First-principles data

HfO2, Zr migration by the vacancy mechanism, polar orthorhombic, on Hf's site, paired with a vacancy of Hf, charge -4; RPA+ on r2SCAN's orbitals (remark: The r2SCAN search in 96 sites also met a path whose top is at only about 2.3 eV; this method missed its lab check); migration energy within the (0 1 0) plane: 2.89 eV
gallium arsenide GaAs, Ca–vacancy pair moving on the Ga sublattice, net charge -4; r2SCAN (remark: The guest and the vacancy have formal charges of one sign, so they may repel, and be kept together only by the definition; The r2SCAN search in 216 sites also met a path whose top is at only about 1.9 eV; The lowest form's or the saddle's largest moves, in the smaller cell and then in HSE06, add up to over 0.8 Å, so HSE06's value is less sure); 3D migration barrier: 2.14 eV
yttrium fluoride YF3, Fe hopping between interstitial positions, orthorhombic, net charge 0, unpaired electrons: 2; RPA+ on HSE06's orbitals (remark: The lowest form's or the saddle's largest moves, in the smaller cell and then in HSE06, add up to over 0.8 Å, so HSE06's value is less sure; this method missed its lab check); Em along [0 1 0]: 0.20 eV
titanium oxide TiO2, Al–vacancy pair moving on the Ti sublattice, rutile, net charge -5; RPA+ on r2SCAN's orbitals (remark: The guest and the vacancy have formal charges of one sign, so they may repel, and be kept together only by the definition; this method missed its lab check); 3D migration barrier: 1.82 eV
YOF, F migration by the vacancy mechanism, rhombohedral, charge +1; HSE06 (remark: not checked against measurements); activation energy for one nearest-neighbor hop (2.58 Å): 0.10 eV
La3Si2O8Cl [C2/c], Cl migration by the interstitial mechanism, charge: -1, path: the easiest; r2SCAN on a learned potential's paths; migration barrier: 0.16 eV
zinc oxide ZnO, Br hopping between interstitial positions, singly positive; HSE06 (remark: In r2SCAN a form with the displaced host atom further from the guest, or the host further rearranged, lies up to 0.2 eV below the lowest compact form); migration barrier within the (0 0 1) plane: 0.60 eV
aluminum nitride AlN, Sn–vacancy pair moving on the Al sublattice, doubly negative; RPA+ on HSE06's orbitals (remark: this method missed its lab check); migration energy within the (0 0 1) plane: 2.73 eV
BN [F-43m, #216], S–vacancy pair moving on the N sublattice, zinc-blende, doubly positive; HSE06; 3D migration barrier: 7.32 eV; peak energy of the highest guest-atom jump: 5.52 eV
zinc selenide ZnSe, Br hopping between interstitial positions, singly positive; RPA+ on r2SCAN's orbitals (remark: this method missed its lab check); 3D migration barrier: 0.67 eV
tungsten sulfide WS2, H hopping between interstitial positions, bulk 2H, singly negative; r2SCAN (remark: r2SCAN's barrier changed by -0.10 eV from the smaller supercell to the larger, so it may not be converged in the cell's size; this method missed its lab check); migration energy within the (0 0 1) plane: 0.36 eV
SrTiO3, Ag migration by the interstitial mechanism, tetragonal, charge +1; HSE06 (remark: this method missed its lab check); 3D migration barrier: 1.31 eV
zinc sulfide ZnS, Sb hopping between interstitial positions, zinc-blende, singly negative; HSE06 (remark: In r2SCAN a form with the displaced host atom further from the guest, or the host further rearranged, lies up to 0.2 eV below the lowest compact form; this method missed its lab check); 3D migration barrier: 0.44 eV
titanium ruthenium oxide TiRu3O8 [Immm, #71], O diffusion via vacancies, path: the easiest; r2SCAN on a learned potential's paths; migration barrier: 1.74 eV
titanium tin oxide Ti3SnO8 [P2, #3], O diffusion via vacancies, ion charge: -2, path: the easiest; r2SCAN on a learned potential's paths; migration barrier: 1.37 eV
hafnium zirconium oxide HfZrO4, B hopping between interstitial positions, ordered ferroelectric, triply positive; RPA+ on HSE06's orbitals (remark: this method missed its lab check); Em along [1 0 0]: 0.80 eV